At the PBE+rVV10L level, ordered Ta0.5Nb0.5P (Pc) (remark: doubtful: it includes the strain energy of another functional's geometry) shows an E_mix (ref. NbP and TaP, both I41md) of -1.842 meV/atom.